Calculated properties

compound  space group  functional  result
alpha-CsSnI3  Pm-3m, #221  PBEsol  cell volume V (Z = 1) 233.6 Å³
RbO3Br  R3m  LDA  cell volume V (hexagonal axes, 15 atoms) 239.5 Å³